[r2SCAN meta-GGA] Ba2Pd2Zn15 (#166): ΔEf = -0.2 eV per atom
[r2SCAN+rVV10] Ca2LaRu (Cmcm): ΔEf = -0.1 eV per atom